First-principles data

[r2SCAN+rVV10] monolayer BiOI on a Pd(111) electrode: unrelaxed work of adhesion = 0.888 J/m2, interlayer spacing at the contact = 2.47 Å, contact work function = 5.32 eV, vacuum level shift on adding the 2D layer = -0.789 eV
[r2SCAN+rVV10] monolayer PtTe2 on a Cd(0001) electrode: unrelaxed work of adhesion = 0.562 J/m2, interlayer spacing at the contact = 3.12 Å, contact work function = 3.99 eV, vacuum level shift on adding the 2D layer = 0.442 eV
[r2SCAN+rVV10] monolayer SnS on Sc(10-10) (remark: the sheet didn't stay whole): unrelaxed work of adhesion = 4.40 J/m2, contact work function = 3.65 eV, vacuum level shift on adding the 2D layer = 0.366 eV
[r2SCAN+rVV10] monolayer PbI2 on a Rh(100) electrode (remark: the sheet didn't stay whole): unrelaxed work of adhesion = 1.987 J/m2, interlayer spacing at the contact = 2.347 Å, contact work function = 5.197 eV, vacuum level shift on adding the 2D layer = 0.026 eV